First-principles data

r²SCAN+U predicts that orthorhombic Ba₂Cu₃O₅ (space group Cmmm, orthorhombic) has a max. atomic moment of 0.57 Bohr magnetons, a magnetization of 0.00 T and a FM stabilisation energy against the most favourable competing order of -162 meV per magnetic atom.
r2SCAN predicts that cubic La₁₂Ni₆Te (space group Im3̄, cubic) has a d_NN(Ni–Ni) of 2.55 Å, a nearest-neighbour bond length d(La–Ni) of 2.74 Å and a nearest-neighbour bond length d(La–Te) of 3.75 Å.
r2SCAN predicts that monoclinic RhIr₂Pt₂ (space group C2/m, monoclinic) has an electronic density of states at the Fermi level N(E_F) of 1.14 per eV per atom.
r2SCAN gives tetragonal Zn₈Al (space group I4/mmm, tetragonal) a crystallographic density D_x of 6.96 g/cm^3.
r2SCAN gives LaHg2Cd (space group Fm-3m) a nearest-neighbour bond length d(Hg–Cd) of 3.20 Å and a nearest-neighbour bond length d(La–Hg) of 3.20 Å.
r²SCAN+rVV10 gives triclinic C₁₆H₂₀N₄O₄ (space group P1̄, triclinic) a m_e* (DOS) of 8.8 m0, a N_c at 300 K of 6.5e+20 cm⁻³, a gap to the next-higher conduction band of 0.94 eV, a hole effective mass of 4.7 m0, a density-of-states mass m_d* for holes of 5.6 m0 and a 300 K effective density of valence-band states N_V of 3.3e+20 cm⁻³.
r2SCAN gives orthorhombic Y₂SnGe₂ (space group Cmmm, orthorhombic) a magnitude of the Ge quadrupole coupling constant of 52.8 MHz and a highest NQR transition frequency for Ge of 8.15 MHz.
r2SCAN predicts that tetragonal Ca₂NiN₂ (space group I4/mmm, tetragonal) has a ratio of bulk to shear moduli (K/G) of 1.73, a longitudinal acoustic velocity of 6.73 km/s, a shear wave velocity of 3.85 km/s, an average sound velocity of 4.27 km/s, a θ_Debye of 513 K and a minimum lattice thermal conductivity of 1.3 W m-1 K-1.